First-principles data

## CdSiAsP (#24), niobium atom occupying a silicon lattice site (Nb_Si)
r2SCAN with HSE06 band edges results
ZPL (e⁻ capture at q = +1): 1.13 eV
E_rel (e⁻ capture at q = +1): 0.09 eV
vertical emission energy for radiative electron capture by the +1 state: 1.03 eV
emission FWHM at 300 K for electron capture in charge state +1: 0.16 eV

## CdGa4As4Se (#160), fluorine atom occupying a selenium lattice site (F_Se)
r2SCAN with HSE06 band edges results
remark: further charges may be stable
E_ZPL (hole capture, initial charge -1): 0.61 eV
reorganization energy for hole capture by the q = -1 defect: 0.22 eV
mean phonon energy ħω for hole capture at q = -1: 22 meV
lower bound on the HR factor for hole capture at charge -1: 10.3
classical activation energy for non-radiative capture of a hole by the defect with charge -1: 0.17 eV
emission peak energy for radiative hole capture in charge state -1: 0.39 eV

## TiSn3O8 (Immm), Dy on Sn's site, site 2b at 0 0.5 0.5
r2SCAN with HSE06 band edges results
remark: further charges may be stable
ZPL (e⁻ capture at q = 0): 3.22 eV
E_rel (e⁻ capture at q = 0): 1.10 eV
mean phonon energy ħω for electron capture at q = 0: 54 meV
lower limit of the Huang-Rhys parameter for electron capture at q = 0: 20.3
classical barrier for nonradiative electron capture in the 0 charge state: 1.02 eV
vertical emission energy for radiative electron capture by the 0 state: 2.12 eV

## t-Te, bromine on a lattice site (Br_Te)
r2SCAN+rVV10 with HSE06 band edges results
E_ZPL (hole capture, initial charge 0): 0.45 eV
reorganization energy for hole capture by the q = 0 defect: 0.22 eV
mean phonon energy ħω for hole capture at q = 0: 9 meV
lower bound on the HR factor for hole capture at charge 0: 24.7
classical activation energy for non-radiative capture of a hole by the defect with charge 0: 0.06 eV

## Ag3BiO3 (#80), carbon atom occupying an oxygen lattice site (C_O), 8b (0.04, 0.91, 0.66)
r2SCAN with HSE06 band edges results
E_ZPL (hole capture, initial charge -2): 1.46 eV
reorganization energy for hole capture by the q = -2 defect: 0.32 eV
mean phonon energy ħω for hole capture at q = -2: 24 meV
lower bound on the HR factor for hole capture at charge -2: 13.5
classical activation energy for non-radiative capture of a hole by the defect with charge -2: 1.02 eV
emission peak energy for radiative hole capture in charge state -2: 1.14 eV

## Be5Te3Se2 (I-4m2), Co on Be's site, site 4e at 0 0 0.2
r2SCAN with HSE06 band edges results
remark: further charges may be stable
E_ZPL (hole capture, initial charge -1): 1.77 eV
reorganization energy for hole capture by the q = -1 defect: 0.19 eV
mean phonon energy ħω for hole capture at q = -1: 44 meV
lower bound on the HR factor for hole capture at charge -1: 4.2
classical activation energy for non-radiative capture of a hole by the defect with charge -1: 3.36 eV
emission peak energy for radiative hole capture in charge state -1: 1.58 eV

## LaSeF (P63/mmc), Se vacancy
r2SCAN with HSE06 band edges results
remark: further charges may be stable
E_ZPL (hole capture, initial charge +1): 2.30 eV
reorganization energy for hole capture by the q = +1 defect: 0.78 eV
mean phonon energy ħω for hole capture at q = +1: 22 meV
lower bound on the HR factor for hole capture at charge +1: 35.1
classical activation energy for non-radiative capture of a hole by the defect with charge +1: 0.74 eV
emission peak energy for radiative hole capture in charge state +1: 1.52 eV

## Cd2ZnTe2Se (Cmc21), F on Se's site
r2SCAN+rVV10 with HSE06 band edges results
ZPL (e⁻ capture at q = 0): 0.93 eV
E_rel (e⁻ capture at q = 0): 1.30 eV

## Mg2Al2Se5 (P-3m1), Al vacancy
r2SCAN+rVV10 with HSE06 band edges results
E_ZPL (hole capture, initial charge -3): 1.07 eV
reorganization energy for hole capture by the q = -3 defect: 0.26 eV
mean phonon energy ħω for hole capture at q = -3: 28 meV
lower bound on the HR factor for hole capture at charge -3: 9.3
classical activation energy for non-radiative capture of a hole by the defect with charge -3: 0.64 eV
emission peak energy for radiative hole capture in charge state -3: 0.82 eV

## delafossite CuRhO2 (R-3m), interstitial H
r2SCAN with HSE06 band edges results
ZPL (e⁻ capture at q = +1): 1.77 eV
E_rel (e⁻ capture at q = +1): 1.14 eV
vertical emission energy for radiative electron capture by the +1 state: 0.63 eV
emission FWHM at 300 K for electron capture in charge state +1: 0.59 eV

## paratellurite (TeO2), chlorine atom occupying an oxygen lattice site (Cl_O)
r2SCAN with HSE06 band edges results
E_ZPL (hole capture, initial charge -1): 2.84 eV
reorganization energy for hole capture by the q = -1 defect: 0.96 eV
mean phonon energy ħω for hole capture at q = -1: 44 meV
classical activation energy for non-radiative capture of a hole by the defect with charge -1: 0.92 eV
emission peak energy for radiative hole capture in charge state -1: 1.88 eV
FWHM at 300 K of the luminescence from hole capture by a centre of charge -1: 0.58 eV

## MgAl2O4 spinel, nitrogen atom occupying an oxygen lattice site (N_O)
r2SCAN with HSE06 band edges results
ZPL (e⁻ capture at q = 0): 4.28 eV
E_rel (e⁻ capture at q = 0): 1.32 eV
mean phonon energy ħω for electron capture at q = 0: 79 meV
lower limit of the Huang-Rhys parameter for electron capture at q = 0: 16.6
classical barrier for nonradiative electron capture in the 0 charge state: 1.65 eV
vertical emission energy for radiative electron capture by the 0 state: 2.96 eV

## GaN, gallium self-interstitial (Ga_i)
DFT-HSE06 results
remark: further charges may be stable
E_ZPL (hole capture, initial charge +2): 2.02 eV
reorganization energy for hole capture by the q = +2 defect: 0.70 eV
mean phonon energy ħω for hole capture at q = +2: 70 meV
lower bound on the HR factor for hole capture at charge +2: 9.9
classical activation energy for non-radiative capture of a hole by the defect with charge +2: 0.63 eV
emission peak energy for radiative hole capture in charge state +2: 1.32 eV

## ZnGa2SiAs4 (#121), chromium atom occupying a zinc lattice site (Cr_Zn)
r2SCAN with HSE06 band edges results
E_ZPL (hole capture, initial charge -1): 1.08 eV
reorganization energy for hole capture by the q = -1 defect: 0.12 eV
mean phonon energy ħω for hole capture at q = -1: 23 meV
lower bound on the HR factor for hole capture at charge -1: 5.2
classical activation energy for non-radiative capture of a hole by the defect with charge -1: 1.94 eV
emission peak energy for radiative hole capture in charge state -1: 0.96 eV

## Sn2O(SO4) (#114), antimony atom occupying a tin lattice site (Sb_Sn), reduced coordinates (0.01, 0.16, 0.13), position 8e
r2SCAN with HSE06 band edges results
remark: further charges may be stable
E_ZPL (hole capture, initial charge -1): 2.95 eV
reorganization energy for hole capture by the q = -1 defect: 1.57 eV
mean phonon energy ħω for hole capture at q = -1: 39 meV
classical activation energy for non-radiative capture of a hole by the defect with charge -1: 0.30 eV
emission peak energy for radiative hole capture in charge state -1: 1.38 eV
FWHM at 300 K of the luminescence from hole capture by a centre of charge -1: 0.73 eV

## Li3Zn2SbO6 (#12), missing zinc atom (v_Zn)
r2SCAN with HSE06 band edges results
remark: further charges may be stable
ZPL (e⁻ capture at q = -1): 3.27 eV
E_rel (e⁻ capture at q = -1): 1.33 eV
mean phonon energy ħω for electron capture at q = -1: 58 meV
lower limit of the Huang-Rhys parameter for electron capture at q = -1: 22.8
classical barrier for nonradiative electron capture in the -1 charge state: 0.71 eV
vertical emission energy for radiative electron capture by the -1 state: 1.94 eV

## scheelite-type LaAsO4, silicon atom occupying an arsenic lattice site (Si_As)
r2SCAN with HSE06 band edges results
ZPL (e⁻ capture at q = 0): 4.59 eV
E_rel (e⁻ capture at q = 0): 1.31 eV
mean phonon energy ħω for electron capture at q = 0: 59 meV
lower limit of the Huang-Rhys parameter for electron capture at q = 0: 22.2
classical barrier for nonradiative electron capture in the 0 charge state: 2.05 eV
vertical emission energy for radiative electron capture by the 0 state: 3.28 eV

## 2H-YCuO2 (#194), hydrogen in an interstitial position (H_i)
r2SCAN with HSE06 band edges results
E_ZPL (hole capture, initial charge -1): 2.20 eV
reorganization energy for hole capture by the q = -1 defect: 0.53 eV
mean phonon energy ħω for hole capture at q = -1: 58 meV
lower bound on the HR factor for hole capture at charge -1: 9.1
classical activation energy for non-radiative capture of a hole by the defect with charge -1: 1.33 eV
emission peak energy for radiative hole capture in charge state -1: 1.67 eV

## MgGe2O5 (#2), oxygen self-interstitial (O_i)
r2SCAN with HSE06 band edges results
E_ZPL (hole capture, initial charge -1): 2.76 eV
reorganization energy for hole capture by the q = -1 defect: 1.89 eV
emission peak energy for radiative hole capture in charge state -1: 0.87 eV
FWHM at 300 K of the luminescence from hole capture by a centre of charge -1: 0.80 eV

## Ba2WO5 (#62), missing oxygen atom (v_O), site at 0 0 0, multiplicity 4, Wyckoff letter a
DFT-HSE06 results
remark: further charges may be stable
E_ZPL (hole capture, initial charge +1): 3.78 eV
reorganization energy for hole capture by the q = +1 defect: 1.31 eV
mean phonon energy ħω for hole capture at q = +1: 62 meV
lower bound on the HR factor for hole capture at charge +1: 21.0
classical activation energy for non-radiative capture of a hole by the defect with charge +1: 1.17 eV
emission peak energy for radiative hole capture in charge state +1: 2.47 eV

## Bi12TiO20 (I23), N on O's site, site 8c at 0.19 0.19 0.19
r2SCAN with HSE06 band edges results
ZPL (e⁻ capture at q = 0): 2.49 eV
E_rel (e⁻ capture at q = 0): 1.04 eV
mean phonon energy ħω for electron capture at q = 0: 34 meV
lower limit of the Huang-Rhys parameter for electron capture at q = 0: 30.9
classical barrier for nonradiative electron capture in the 0 charge state: 0.51 eV
vertical emission energy for radiative electron capture by the 0 state: 1.45 eV

## cubic Sc2O3 (#206), magnesium in an interstitial position (Mg_i)
DD-RSH-CAM results
remark: further charges may be stable
E_ZPL (hole capture, initial charge +1): 5.79 eV
reorganization energy for hole capture by the q = +1 defect: 1.13 eV
mean phonon energy ħω for hole capture at q = +1: 65 meV
lower bound on the HR factor for hole capture at charge +1: 17.4
classical activation energy for non-radiative capture of a hole by the defect with charge +1: 4.83 eV
emission peak energy for radiative hole capture in charge state +1: 4.66 eV

## YAl3N4 (#8), aluminum-on-yttrium antisite (Al_Y)
r2SCAN with HSE06 band edges results
remark: Its formation energy is below zero at every Fermi level, so either the crystal takes up this defect in bulk, or a competing phase that would limit it isn't listed
ZPL (e⁻ capture at q = +1): 3.20 eV
E_rel (e⁻ capture at q = +1): 0.77 eV
mean phonon energy ħω for electron capture at q = +1: 69 meV
lower limit of the Huang-Rhys parameter for electron capture at q = +1: 11.2
classical barrier for nonradiative electron capture in the +1 charge state: 1.91 eV
vertical emission energy for radiative electron capture by the +1 state: 2.43 eV

## sulvanite Cu3VS4, copper self-interstitial (Cu_i)
r2SCAN with HSE06 band edges results
E_ZPL (hole capture, initial charge 0): 1.40 eV
reorganization energy for hole capture by the q = 0 defect: 0.03 eV
emission peak energy for radiative hole capture in charge state 0: 1.36 eV
FWHM at 300 K of the luminescence from hole capture by a centre of charge 0: 0.10 eV

## AlSb, tin atom occupying an antimony lattice site (Sn_Sb)
DFT-HSE06 results
remark: further charges may be stable
ZPL (e⁻ capture at q = 0): 1.47 eV
E_rel (e⁻ capture at q = 0): 0.20 eV
mean phonon energy ħω for electron capture at q = 0: 35 meV
lower limit of the Huang-Rhys parameter for electron capture at q = 0: 5.7
classical barrier for nonradiative electron capture in the 0 charge state: 2.01 eV
vertical emission energy for radiative electron capture by the 0 state: 1.27 eV

## ordered Ga0.75Al0.25P (#215), phosphorus-on-aluminum antisite (P_Al)
DFT-HSE06 results
E_ZPL (hole capture, initial charge +1): 1.31 eV
reorganization energy for hole capture by the q = +1 defect: 0.29 eV
mean phonon energy ħω for hole capture at q = +1: 36 meV
lower bound on the HR factor for hole capture at charge +1: 8.2
classical activation energy for non-radiative capture of a hole by the defect with charge +1: 0.90 eV
emission peak energy for radiative hole capture in charge state +1: 1.02 eV

## Cd2BeO3 (#36), oxygen self-interstitial (O_i)
r2SCAN with HSE06 band edges results
ZPL (e⁻ capture at q = +1): 1.36 eV
E_rel (e⁻ capture at q = +1): 0.69 eV
mean phonon energy ħω for electron capture at q = +1: 97 meV
lower limit of the Huang-Rhys parameter for electron capture at q = +1: 7.2
classical barrier for nonradiative electron capture in the +1 charge state: 0.16 eV
vertical emission energy for radiative electron capture by the +1 state: 0.67 eV

## BaSc2Si3O10 (#11), scandium-on-barium antisite (Sc_Ba)
r2SCAN with HSE06 band edges results
E_ZPL (hole capture, initial charge 0): 4.60 eV
reorganization energy for hole capture by the q = 0 defect: 1.05 eV
mean phonon energy ħω for hole capture at q = 0: 69 meV
lower bound on the HR factor for hole capture at charge 0: 15.3
classical activation energy for non-radiative capture of a hole by the defect with charge 0: 3.02 eV
emission peak energy for radiative hole capture in charge state 0: 3.56 eV

## Sb8Se3S9 (P-1), F on Se's site, site 2i at 0.27 0.3 0.29
r2SCAN+rVV10 with HSE06 band edges results
E_ZPL (hole capture, initial charge -1): 0.96 eV
reorganization energy for hole capture by the q = -1 defect: 0.77 eV
mean phonon energy ħω for hole capture at q = -1: 10 meV
lower bound on the HR factor for hole capture at charge -1: 80.7
classical activation energy for non-radiative capture of a hole by the defect with charge -1: 0.01 eV

## Ti2Pd2AlSb (I-42d), Al vacancy
r2SCAN with HSE06 band edges results
ZPL (e⁻ capture at q = +1): 0.44 eV
E_rel (e⁻ capture at q = +1): 0.08 eV
vertical emission energy for radiative electron capture by the +1 state: 0.36 eV
emission FWHM at 300 K for electron capture in charge state +1: 0.15 eV

## normal spinel Mg2TiO4 (#227), nitrogen atom occupying an oxygen lattice site (N_O)
r2SCAN with HSE06 band edges results
ZPL (e⁻ capture at q = 0): 3.48 eV
E_rel (e⁻ capture at q = 0): 1.00 eV
mean phonon energy ħω for electron capture at q = 0: 73 meV
lower limit of the Huang-Rhys parameter for electron capture at q = 0: 13.7
vertical emission energy for radiative electron capture by the 0 state: 2.48 eV

## CaGeO3 (P-1), V on Ge's site, site 2i at 0.28 0.77 0.5
r2SCAN with HSE06 band edges results
E_ZPL (hole capture, initial charge 0): 3.33 eV
reorganization energy for hole capture by the q = 0 defect: 1.24 eV
mean phonon energy ħω for hole capture at q = 0: 77 meV
lower bound on the HR factor for hole capture at charge 0: 16.2
classical activation energy for non-radiative capture of a hole by the defect with charge 0: 0.88 eV
emission peak energy for radiative hole capture in charge state 0: 2.09 eV